Calculated properties

At the LDA level, Ti$_{3}$TaN (space group Pm$\bar{3}$m, cubic) shows a conventional cell volume (5 atoms) of 68.83 Å³. According to PET-MAD-S 1.6 (machine-learned potential), GaHfN$_{2}$F (space group P$\bar{6}$m2, hexagonal) has a unit cell volume (5 atoms) of 59.97 Å³ and a volume per atom of 11.99 Å³. At the r2SCAN level, ScUO4 (space group I4/mcm) shows a volume of the unit cell (24 atoms) of 282.7 Å³. At the r2SCAN level, RbNaCoMnSe$_{3}$ (space group P2$_{1}$/m, monoclinic) shows a unit cell volume (14 atoms) of 400.1 Å³ and a volume per atom of 28.58 Å³. According to PBEsol, BaMg$_{2}$Sb$_{2}$ (space group P$\bar{3}$m1, trigonal) has a volume of the conventional unit cell of 158.2 Å³ and a number of formula units Z of 1. According to r2SCAN+U, Ba$_{2}$CrAmO$_{6}$ (space group Fm$\bar{3}$m, cubic) has a unit cell volume of 565.6 Å³ and a number of formula units Z of 4. At the r2SCAN+rVV10 level, ordered GeS$_{0.25}$Te$_{0.25}$Se$_{0.5}$ (space group Pm, monoclinic) shows a volume of the unit cell (8 atoms) of 194.9 Å³ and a volume per atom of 24.37 Å³. At the optB88-vdW level, Hf$_{2}$TaNbC$_{4}$ (space group P4/mmm, tetragonal) shows a unit cell volume of 93.84 Å³ and a number of formula units Z of 1. According to r2SCAN, SrZn2P2 (space group C2/m) has a volume of the unit cell (Z = 2) of 204.7 Å³. According to r2SCAN+U, Ba$_{2}$CuIrO$_{6}$ (space group I4/mmm, tetragonal) has a conventional cell volume (Z = 2) of 266.0 Å³ and a volume per atom of 13.30 Å³. According to r2SCAN, MgK$_{2}$SiTeSe$_{3}$ (space group Cm, monoclinic) has a cell volume V of 456.9 Å³, a number of atoms in the cell of 16 and a volume per atom of 28.56 Å³. At the r2SCAN+SOC level, Ti$_{3}$Zn$_{2}$In (space group P4/mmm, tetragonal) shows a unit-cell volume (6 atoms) of 98.65 Å³.